When AlB2-type ZrB2 [P6/mmm] is calculated with DFT (r2SCAN), the cell volume is 30.87 Å³ and the number of atoms in the cell is 3. When MnCsAs2Te7 [C2, monoclinic] is calculated with DFT-PBE, the cell volume (22 atoms) is 896.9 Å³. When TiZnAg2Te4 [I-4, tetragonal] is calculated with BEEF-vdW, the cell volume (Z = 2) is 519.4 Å³. When Os3Ti2Sb2 [R3m, rhombohedral] is calculated with DFT (r2SCAN), the cell volume (hexagonal axes) is 358.5 Å³ and the number of formula units Z is 3. We ran vdW-DF2 on Nb2CN [P3m1, trigonal] and found that its cell volume (4 atoms) is 58.80 Å³. We ran DFT (r2SCAN) on BeTc4MoSi2 [I4/mcm, tetragonal] and found that its cell volume (Z = 4) is 414.7 Å³ and its volume per atom is 12.96 Å³. When Ga3GeCN3 [Pm, monoclinic] is calculated with r2SCAN+D3(BJ)-ATM, the cell volume is 91.58 Å³, the number of formula units Z is 1 and the volume per atom is 11.45 Å³. We ran DFT (r2SCAN) on Al3Ru4Sc2 [P-3m1, trigonal] and found that its cell volume (9 atoms) is 135.5 Å³ and its volume per atom is 15.05 Å³. We ran DFT (LDA) on P2Te5 [Fdd2, orthorhombic] and found that its cell volume (Z = 8) is 1965 Å³. We ran r2SCAN+U on BaYMn2O6 [C2/m] and found that its cell volume is 464.4 Å³ and its number of formula units Z is 4. When cubic Mn3Ga [Fm-3m] is calculated with DFT-PBEsol, the cell volume (16 atoms) is 185.5 Å³. When AlLuZnSeTe3 [P1, triclinic] is calculated with MACE-MPA-0 (machine-learned potential), the cell volume is 231.8 Å³ and the number of formula units Z is 1. When RhZrHf [Fmmm, orthorhombic] is calculated with DFT (r2SCAN), the cell volume (24 atoms) is 470.9 Å³. When Hf2RePt [P4/mmm] is calculated with hybrid DFT (HSE06), the cell volume (4 atoms) is 71.03 Å³. When Pt2TaSe2S3Te [Cm, monoclinic] is calculated with r2SCAN+D3(BJ)-ATM, the cell volume (18 atoms) is 388.9 Å³ and the volume per atom is 21.61 Å³. When Ga2Ba3Si3 [Cmcm, orthorhombic] is calculated with DFT (r2SCAN), the cell volume (32 atoms) is 887.4 Å³ and the volume per atom is 27.73 Å³. When GdB6 [Pm-3m, cubic] is calculated with DFT (LDA), the cell volume is 66.57 Å³ and the number of atoms in the cell is 7. When MnTiCa2O6 [P4/mmm, tetragonal] is calculated with DFT-PBEsol (remark: not the ground state), the cell volume is 107.9 Å³, the number of atoms in the cell is 10 and the volume per atom is 10.79 Å³. When MnCaNaO4 [Fdd2, orthorhombic] is calculated with r2SCAN+U, the cell volume (56 atoms) is 765.0 Å³ and the volume per atom is 13.66 Å³. We ran DFT (r2SCAN) on V3W3Ge2 [R32] and found that its cell volume (hexagonal axes) is 340.8 Å³ and its number of formula units Z is 3. We ran DFT-PBEsol on Ru2ZrGe [P4/mmm, tetragonal] and found that its cell volume (Z = 1) is 59.94 Å³. When Al3Cu2Ba [P6/mmm, hexagonal] is calculated with PET-OMAD-S (machine-learned potential), the cell volume (Z = 1) is 112.5 Å³. We ran DFT-PBE on Mn3Co3SiAs2 [P-62m] and found that its cell volume is 113.0 Å³, its number of formula units Z is 1 and its volume per atom is 12.55 Å³. We ran DFT (r2SCAN) on Al4GaP5 [Imm2, orthorhombic] and found that its cell volume is 410.0 Å³ and its number of atoms in the cell is 20.